Na2MnHfS4 [P2/m] | r²SCAN | E_coh (SOC): 4.43 eV atom⁻¹
Ta6Mg3O11 [P-3m1] | r²SCAN | E_coh (SOC): 6.75 eV atom⁻¹
NbTaO5 [Cc] | r²SCAN | E_coh (SOC): 6.95 eV atom⁻¹
WLaN3 [Ama2] | r²SCAN | E_coh (SOC): 6.34 eV atom⁻¹